r2SCAN+rVV10 gives RbKP3 in Fmmm, No. 69 an energy separation ΔE to the next valence band of 0.79 eV.
r2SCAN meta-GGA predicts that La6MoO12 in R-3, No. 148 has an E_form of -3.44 eV per atom.
r2SCAN meta-GGA gives Rh3PdZn4 in P4/mmm a plasma frequency ωp of 5.92 eV, a Fermi-surface rms average of vF of 6.97 ×10⁵ m/s, a bulk resistivity × electron mean free path of 10.3 ×10⁻¹⁶ Ω m², a min. plasma freq. of 4.98 eV, a maximum plasma frequency of 6.34 eV and a resistivity–mean free path product along the best axis of 8.79 ×10⁻¹⁶ Ω m².
r2SCAN+rVV10 gives La2MgN in R3m, No. 160 a L* of 78, an a* coordinate in CIELAB color space of -2, a CIELAB b* (+ yellow, − blue) of 15 and a C* (CIELAB color) of 15.
r2SCAN+rVV10 predicts that CuC3N2H4Cl3 in P-1, No. 2 has an energy above the hull (EAH) of 180 meV per atom, a cohesive energy per atom of 4.19 eV per atom and a mass density of 2.41 g/cm3.
r2SCAN+U predicts that MnFeF5 in C2/c has a conduction-band effective mass of 16.00 m_e.
r2SCAN + SOC gives VFePt in Cmcm, No. 63 a V orbital moment for magnetization along the b axis of -0.005 μB, a Pt orbital moment for magnetization along the b axis of 0.031 μB and an orbital moment per V atom (M ∥ a) of 0.001 μB.
SevenNet-l3i5+D3(BJ) (machine-learned potential) gives ordered Ca3Sn0.5Ge0.5O in P4/mmm, No. 123 (m/n superlattice, m = 1, n = 1) an E_form of -1.71 eV per atom.